{"formula": "Li2ScPaTe4", "sg": "P2/m", "xc": "r2SCAN+rVV10", "unit cell volume [Å³]": 217.8, "number of atoms in the cell": 8}
{"formula": "HgCdS2", "sg": "P3m1", "xc": "DFT (LDA)", "unit cell volume [Å³]": 96.87, "number of formula units Z": 1}